Calculated properties

Compound, Space group, Case, Theory, Remark, Result
MgSnO3, R3c, Nd on Mg's site, r2SCAN with HSE06 band edges, 4f levels left out, transition level above valence band (+1/0) 4.10 eV; transition level below conduction band (+1/0) 0.04 eV
Ca2Sb2O7, Imma, "Sb on Ca's site, site 4a at 0 0 0", DD-RSH-CAM, -, transition level above valence band (+3/+1) 2.73 eV; transition level below conduction band (+3/+1) 2.70 eV